{"compound": "Au(110)/Pr₂O₂Te(103)", "method": "r2SCAN+rVV10", "shortest film–substrate distance [Å]": 2.40, "interface dipole potential [eV]": 1.72}
{"compound": "PdNbTiLi", "space_group": "P4/nmm, #129", "system": "spin-orbit: if heavy", "method": "linear response in r2SCAN", "EPC constant λ": 0.55}
{"compound": "Mn₅TiP₆O₂₄", "space_group": "P1, #1", "method": "r2SCAN+U", "distance to the convex hull [meV atom⁻¹]": 37, "density [g cm⁻³]": 3.38}
{"compound": "Zr₂Sc₆La", "space_group": "P-6m2, #187", "method": "r²SCAN", "partial DOS of La 5d states at EF per eV and La atom": 1.45, "partial DOS of La 4f states at EF per eV and La atom": 0.22, "partial DOS of Sc 3d states at EF per eV and Sc atom": 0.81, "partial DOS of Zr 4d states at EF per eV and Zr atom": 1.13}
{"compound": "Bi₅PbHg₂", "space_group": "Cm, #8", "method": "LDA", "atomic volume [Å^3/atom]": 28.3}
{"compound": "YMg₂O₆P", "space_group": "C2/c, #15", "method": "r2SCAN+rVV10", "computed band gap Eg [eV]": 4.94}
{"compound": "ZnMgSb₂O₇", "space_group": "C2, #5", "method": "MACE-MPA-0 (machine-learned potential)", "enthalpy of formation [eV atom⁻¹]": -1.71}
{"compound": "Nb₁₀NaO₁₈", "space_group": "P2₁/c, #14", "method": "r²SCAN", "me* (3° from [101]) [m_e]": 0.85, "me* (14° from [10−1]) [m_e]": 1.4, "effective mass of electrons along the crystallographic b axis [m_e]": 1.5}
{"compound": "crystalline W3Zr on amorphous HfO2 with 2 O/nm² between them", "method": "r2SCAN with HSE06 band edges", "remark": "a learned potential made the glass; doubtful", "p-type barrier height [eV]": 3.908}
{"compound": "Si", "space_group": "Ia-3", "system": "+3.6% uniaxial strain along [001], other dimensions held", "method": "HISS", "strain energy per atom [meV atom⁻¹]": 14.62, "tension-positive uniaxial stress [GPa]": 7.137}
{"compound": "Cu₂Ir₇Y₂La", "space_group": "R-3m, #166", "system": "193Ir Mössbauer parameters", "method": "r²SCAN", "average Mössbauer isomer shift (IS) referenced to iridium metal [mm/s]": 1.06}
{"compound": "double perovskite NbScSr₂O₆", "space_group": "P2₁/c, #14", "system": "electrons as charge carriers", "method": "r2SCAN + spin-orbit coupling", "peak thermoelectric power factor per relaxation time at 300 K [×10¹⁰ W/(m K² s)]": 28, "peak thermoelectric power factor per relaxation time at 600 K [×10¹⁰ W/(m K² s)]": 65, "peak thermoelectric power factor per relaxation time at 900 K [×10¹⁰ W/(m K² s)]": 95}
{"compound": "OsRe₃Gd₂", "space_group": "P6₃/mmc, #194", "method": "r²SCAN", "rigidity modulus [GPa]": 43, "Young's modulus [GPa]": 122}
{"compound": "Pt₃Ca₂Ge₂", "space_group": "C2/m, #12", "method": "r²SCAN", "Pt 5d PDOS per atom integrated over occupied states": 9.1, "centre of gravity of the occupied Pt 5d states with respect to the Fermi energy [eV]": -3.48, "Ge 4s PDOS per atom integrated over occupied states": 1.6, "centre of gravity of the occupied Ge 4s states with respect to the Fermi energy [eV]": -9.12, "Ge 4p PDOS per atom integrated over occupied states": 3.1, "centre of gravity of the occupied Ge 4p states with respect to the Fermi energy [eV]": -3.75}
{"compound": "ZnHg₂Cd₂S₅", "space_group": "I-4m2, #119", "method": "PET-OMat-S (machine-learned potential)", "enthalpy of formation [eV atom⁻¹]": -0.46}
{"compound": "Fe₂Ti₃VP₆O₂₄", "space_group": "P1, #1", "method": "r2SCAN+U", "bulk modulus divided by modulus of rigidity": 2.62, "vl [km s⁻¹]": 8.01, "S-wave velocity VS [km s⁻¹]": 4.03, "mean acoustic wave velocity [km s⁻¹]": 4.52, "θ_Debye [K]": 583, "minimum phonon thermal conductivity [W/(m·K)]": 1.7}
{"compound": "Si(110)/Hf₅Si₃ interface, with segregated Bi", "method": "r²SCAN", "interfacial energy [J m⁻²]": 1.24}
{"compound": "InAsS", "space_group": "Pnma", "method": "r2SCAN+rVV10", "compression modulus [GPa]": 23}
{"compound": "CuMn₂P₂O₈", "space_group": "P-1, #2", "method": "r2SCAN+U", "elastic stiffness constant C24 [GPa]": 7.5, "elastic stiffness constant C25 [GPa]": 10.5, "elastic stiffness constant C26 [GPa]": -11.7, "elastic stiffness constant C34 [GPa]": 17.4, "elastic stiffness constant C35 [GPa]": 17.5, "elastic stiffness constant C36 [GPa]": -4.6}
{"compound": "In₂Sr₃P₄", "space_group": "Pnnm, #58", "method": "r2SCAN+rVV10", "F_vib(50 K) [meV atom⁻¹]": 31, "F_vib(100 K) [meV atom⁻¹]": 27, "F_vib(200 K) [meV atom⁻¹]": 7, "F_vib(298 K) [meV atom⁻¹]": -23, "F_vib(600 K) [meV atom⁻¹]": -159, "F_vib(1000 K) [meV atom⁻¹]": -399}
{"compound": "EuB₂S₄", "space_group": "P2₁/c, #14", "method": "r2SCAN shifted to the HSE06 gap", "direct optical absorption onset E_onset at 1 μm⁻¹ [eV]": 3.04, "computed offset of the absorption onset above the band gap [eV]": 0.11, "direct optical absorption onset E_onset at 10 μm⁻¹ [eV]": 3.14, "α at 589 nm (direct transitions only) [per μm]": 0.00, "ideal solar cell efficiency η (thickness L = 0.5 μm, direct absorption) [%]": 4.0}
{"compound": "FeHf₂N", "space_group": "R3m, #160", "method": "MACE-MPA-0 (machine-learned potential)", "elastic constant C44 [GPa]": 55.32, "νH": 0.289, "polycrystalline P-wave velocity [km s⁻¹]": 4.102, "speed of sound (shear waves, polycrystal) [km s⁻¹]": 2.233, "θD^el [K]": 306.6}
{"compound": "Pt₅Pd₂B₂", "space_group": "P-1, #2", "method": "r²SCAN", "DOS at the Fermi level (SOC included) [per eV per atom]": 0.53}
{"compound": "Cu3AgCl4", "space_group": "I-42m", "system": "+0.8% biaxial strain in the (001) plane", "method": "HSE06", "computed lowest direct band-gap energy E_dir [eV]": 2.172, "strain energy per atom [meV atom⁻¹]": 0.220, "average in-plane stress (tensile positive) [GPa]": 0.199}
{"compound": "PtBaP₆", "space_group": "C2/m, #12", "method": "PBEsol", "remark": "without LO-TO splitting", "top zone-centre optical mode [cm-1]": 472}
{"compound": "Fe₃O₅", "space_group": "C2/c, #15", "method": "r2SCAN+U", "compression modulus [GPa]": 186}
{"compound": "Zn₃AsBr₂I", "space_group": "Pm, #6", "system": "neutral Br vacancy defect (3-fold site), 28-atom cell, chemical potentials of the pure elements", "method": "PBEsol", "E_form [eV]": 3.72}
{"compound": "C₁₂H₁₄N₄", "space_group": "P-1, #2", "method": "r2SCAN and r2SCAN+rVV10", "ε(0)": 3.7}
{"compound": "AgIrTi₂", "space_group": "P4/mmm, #123", "method": "HSE06", "lowest ω_opt(Γ) (< 0 if imaginary) [cm-1]": -79.44}
{"compound": "AgLa₆Si₂", "space_group": "Immm, #71", "method": "r²SCAN", "magnetization [T]": 0.020, "spin polarization at the Fermi level [%]": -7}
{"compound": "FeNb₃", "space_group": "Fm-3m, #225", "method": "PBEsol+DMFT", "largest long-lived d-shell local moment in the paramagnetic state [Bohr magnetons]": 0.327, "largest instantaneous d-shell magnetic moment [Bohr magnetons]": 1.883, "QP mass enhancement": 1.277}
{"compound": "PtPdCaGe₂", "space_group": "P4/nmm, #129", "method": "r²SCAN", "R(450 nm) [%]": 48, "R(550 nm) [%]": 65, "R(633 nm) [%]": 70, "R(650 nm) [%]": 71}